DFT (r2SCAN) predicts that Rh$_{3}$Mg$_{2}$Sc [P$\bar{3}$m1] has an E_above_hull of 0.0 meV per atom, a crystal binding energy relative to isolated atoms of 4.69 eV atom⁻¹, a DOS at the Fermi level of 0.40 per eV per atom, a band value of the electronic specific heat coefficient of 5.64 mJ/(mol K²) and a crystal density of 7.28 g/cm³.